Computed values

orthorhombic SrRh3Ge2 (#74) was studied in r²SCAN, where its CIE 1976 lightness equals 80, its color coordinate a* equals -3, its yellowness (b*) equals 10 and its metric chroma C*_ab equals 10.

orthorhombic Y4InSi3 (#25) was studied in r²SCAN, where its CIE 1976 lightness equals 71, its color coordinate a* equals 0.00, its yellowness (b*) equals 0.00 and its metric chroma C*_ab equals 0.00.